Calculated properties

r2SCAN+U run on MgMnVF6 (space group P42nm) finished: cell volume V = 219.2 Å³, number of atoms in the cell = 18
PET-OMAD-S (machine-learned potential) run on hcp In (space group P63/mmc) finished: volume of the unit cell (2 atoms) = 51.38 Å³
GGA-PBE run on rhombohedral Ga2PSb (space group R3m) finished: cell volume (hexagonal axes) = 303.9 Å³, number of formula units Z = 3
GGA-PBEsol run on rhombohedral Hg2STe (space group R-3m) finished: cell volume V (hexagonal axes) = 285.0 Å³, number of formula units Z = 3
DFT-LDA run on rhombohedral Ag3K3Sb2 (space group R-3m) finished: unit cell volume (hexagonal axes) = 677.9 Å³, number of formula units Z = 3
r²SCAN run on B1 NY finished: unit cell volume (Z = 4) = 117.4 Å³
PET-MAD-S 1.6 (machine-learned potential) run on Y3Ru2In (space group P4/mmm) finished: cell volume V = 130.5 Å³, number of atoms in the cell = 6, volume per atom = 21.75 Å³
PBEsol+U run on trigonal Be2CdTe4Zn (space group P3m1) finished: conventional cell volume = 211.1 Å³, number of atoms in the cell = 8, volume per atom = 26.39 Å³
rev-vdW-DF2 run on trigonal Mo2S5Te3W2 (space group P3m1) finished: cell volume (12 atoms) = 244.5 Å³
PET-OMat-S (machine-learned potential) run on orthorhombic Hf4N3 (space group Fmmm) finished: volume of the conventional unit cell = 371.7 Å³, number of atoms in the cell = 28, volume per atom = 13.27 Å³
r2SCAN+D3(BJ)+SOC run on Ta3B2 (space group P4/mbm) finished: unit cell volume (10 atoms) = 124.1 Å³
GGA-PBEsol run on orthorhombic CdHg3Te4 (space group Pmn2_1) finished: unit cell volume = 552.7 Å³, number of formula units Z = 2
PET-OMAD-S (machine-learned potential) run on HfTaAlC (space group P-6m2) finished: unit cell volume = 120.6 Å³, number of atoms in the cell = 8
r²SCAN run on hexagonal Be2N2Zn (space group P6_3mc) finished: cell volume = 81.80 Å³, number of formula units Z = 2
HSE12s run on β-Nb2C (space group P-31m) finished: cell volume V (Z = 3) = 123.8 Å³
SevenNet-l3i5 (machine-learned potential) run on tetragonal Cu4Nb2TaTi (space group P4mm) finished: unit cell volume (Z = 1) = 120.4 Å³